Calculated properties

Q: What does rVV10 give for ScTeI in P3m1?
A: The volume of the conventional unit cell (Z = 1) is 100.9 Å³.

Q: What does r2SCAN give for LaNiSnH2 in P6_3/mmc?
A: The volume of the conventional unit cell is 148.3 Å³ and the number of atoms in the cell is 10.

Q: What does r2SCAN give for Mg2ZnTe3 in Immm?
A: The volume of the conventional unit cell (12 atoms) is 305.7 Å³.

Q: What does MACE-MPA-0+D3(BJ) (machine-learned potential) give for Sn4S5Se3 in P3m1?
A: The volume of the conventional unit cell is 284.4 Å³ and the number of formula units Z is 1.

Task: estimate the r2SCAN result for TiNi3Si2 in C2/m.
Answer: volume of the conventional unit cell 442.8 Å³ and number of formula units Z 6

Q: What does r2SCAN give for Mn2GeO4 in I-42d?
A: The volume of the conventional unit cell (Z = 4) is 365.1 Å³.

Q: What does PET-OMat-S (machine-learned potential) give for YAg4In in F-43m?
A: The volume of the conventional unit cell is 493.9 Å³, the number of atoms in the cell is 24 and the volume per atom is 20.58 Å³.

Task: estimate the r2SCAN+rVV10 result for MgAl2Te4 in I-42m.
Answer: volume of the conventional unit cell (14 atoms) 447.0 Å³ and volume per atom 31.93 Å³

Task: estimate the PBEsol result for Co2Ge2Si in P-3m1.
Answer: volume of the conventional unit cell (Z = 1) 64.12 Å³

Q: What does r2SCAN+rVV10 give for BiRuO5 in R-3c?
A: The volume of the conventional unit cell (hexagonal axes, 42 atoms) is 491.4 Å³.

Task: estimate the r2SCAN result for beta-caesium chloride.
Answer: volume of the conventional unit cell (8 atoms) 343.4 Å³

Task: estimate the r2SCAN result for Mg2WPt9 in P4/mmm.
Answer: volume of the conventional unit cell 182.3 Å³ and number of formula units Z 1

Task: estimate the PBEsol result for Ca4SSe3 in Cmmm.
Answer: volume of the conventional unit cell 393.9 Å³ and number of formula units Z 2

Task: estimate the r2SCAN+rVV10 result for Sr6Pt2Au in P-31m.
Answer: volume of the conventional unit cell (Z = 1) 343.6 Å³ and volume per atom 38.18 Å³

Task: estimate the rVV10 result for AsP3Te6 in Pm (remark: doubtful: the cells may differ in a second way, such as a distortion that only some of them made, so their differences needn't come from the stated change).
Answer: volume of the conventional unit cell (10 atoms) 287.1 Å³

Q: What does r2SCAN give for Ba9La2Ti12O36 in Cm?
A: The volume of the conventional unit cell (Z = 2) is 1520 Å³.

Q: What does r2SCAN give for La3SbO7 in Cmcm?
A: The volume of the conventional unit cell (Z = 4) is 674.5 Å³ and the volume per atom is 15.33 Å³.

Q: What does r2SCAN give for La8Ir24Ga15Bi in Cmm2?
A: The volume of the conventional unit cell is 1718 Å³ and the number of formula units Z is 2.

Q: What does MACE-MPA-0 (machine-learned potential) give for LaYTa2O8 in P2?
A: The volume of the conventional unit cell is 161.3 Å³ and the number of formula units Z is 1.

Q: What does PBEsol give for ordered Zr0.8Ti0.2N in I4/m?
A: The volume of the conventional unit cell (20 atoms) is 227.1 Å³.

Task: estimate the r2SCAN result for LiAu2Zn in Fm-3m.
Answer: volume of the conventional unit cell 241.8 Å³ and number of formula units Z 4

Task: estimate the PBEsol result for Li2VSe2 in P-4m2.
Answer: volume of the conventional unit cell (5 atoms) 102.6 Å³

Task: estimate the r2SCAN+rVV10 result for NiBi2 in P2_1/m.
Answer: volume of the conventional unit cell (6 atoms) 146.8 Å³

Q: What does r2SCAN+rVV10 give for AcHg2In in Fm-3m?
A: The volume of the conventional unit cell (16 atoms) is 434.2 Å³.